SevenNet-l3i5 (machine-learned potential) gives magnesium yttrium scandium nitride (MgY2ScN) [P4/mmm, #123] a unit cell volume of 108.4 Å³ and a number of atoms in the cell of 5.